Computed values

Q: What does r²SCAN give for MgNi2In2 (space group #164)?
A: The ρλ along the worst axis is 11.1 ×10⁻¹⁶ Ω m².

Task: estimate the r²SCAN result for HfFeIr4Zn2 (space group P4/mmm).
Answer: ρλ along the worst axis 25.6 ×10⁻¹⁶ Ω m² and spin polarisation of the current 53 %

Q: What does r²SCAN give for Y4ZnSi3 (space group #25)?
A: The ρλ along the worst axis is 68.2 ×10⁻¹⁶ Ω m² and the spin polarisation of the current is 54 %.

Q: What does r²SCAN give for Zr6VRu5 (space group #71)?
A: The ρλ along the worst axis is 25.8 ×10⁻¹⁶ Ω m².

Q: What does r²SCAN give for Nb2Co3Ir (space group P63/mmc)?
A: The ρλ along the worst axis is 19.1 ×10⁻¹⁶ Ω m².

Q: What does r²SCAN give for La2Ni2Al (space group #127)?
A: The ρλ along the worst axis is 18.4 ×10⁻¹⁶ Ω m².

Task: estimate the r²SCAN result for ZrCuSi2 (space group #139).
Answer: ρλ along the worst axis 29.8 ×10⁻¹⁶ Ω m²

Task: estimate the r²SCAN result for LaGe (space group #62).
Answer: ρλ along the worst axis 38.9 ×10⁻¹⁶ Ω m²

Task: estimate the r²SCAN result for Sr2Pd4GeSb3 (space group P-4m2).
Answer: ρλ along the worst axis 25.8 ×10⁻¹⁶ Ω m²

Q: What does r²SCAN give for Sc2RhGeSi (space group #12)?
A: The ρλ along the worst axis is 32.3 ×10⁻¹⁶ Ω m².

Q: What does r2SCAN+U give for Ti4CO5 (space group C2/m)?
A: The ρλ along the worst axis is 77.3 ×10⁻¹⁶ Ω m².

Q: What does r²SCAN give for Ba3PtAu (space group #12)?
A: The ρλ along the worst axis is 33.0 ×10⁻¹⁶ Ω m².

Q: What does r²SCAN give for Ni9AlGe2 (space group P4/mmm)?
A: The ρλ along the worst axis is 36.4 ×10⁻¹⁶ Ω m² and the spin polarisation of the current is 23 %.

Task: estimate the r²SCAN result for CuSn2SeS3 (space group #166).
Answer: ρλ along the worst axis 29.9 ×10⁻¹⁶ Ω m²

Q: What does r²SCAN give for La3Cu2In7 (space group #166)?
A: The ρλ along the worst axis is 27.3 ×10⁻¹⁶ Ω m².

Task: estimate the r²SCAN result for La2Rh2Sn (space group #127).
Answer: ρλ along the worst axis 20.6 ×10⁻¹⁶ Ω m²